First-principles data

TaCr3Al2C2 in #156 by r2SCAN+rVV10 -> cell volume 93.95 Å³, number of atoms in the cell 8
In3AsSb2 in #25 by DFT (r2SCAN) -> cell volume (Z = 2) 395.0 Å³
Sr7Ca2Al3O12F3 in #1 by DFT (r2SCAN) -> cell volume (Z = 2) 737.1 Å³
BiAs2Te3I3 in #146 by r2SCAN+rVV10 -> cell volume (hexagonal axes) 929.3 Å³, number of formula units Z 3, volume per atom 34.42 Å³
InGa3As2Sb2 in #8 by DFT-PBEsol -> cell volume 430.6 Å³, number of formula units Z 2
rock-salt lead monoselenide by DFT-PBE -> cell volume (Z = 4) 239.7 Å³
kusachiite (bismuth cuprate) by DFT (r2SCAN) -> cell volume (Z = 4) 422.5 Å³
PtCu5 in #65 by DFT (r2SCAN) -> cell volume (Z = 2) 145.9 Å³